With a search for surface states (r2SCAN), we obtain for cubic Bi₁₂SnO₂₀ (I23, no. 197) (remark: may differ on a face or cut of like energy) a calculated band gap narrowing due to unoccupied surface states of 0.00 eV, a calculated intrusion of filled surface bands into the bulk gap of 0.19 eV and a calculated total in-gap energy width of surface states of 0.19 eV.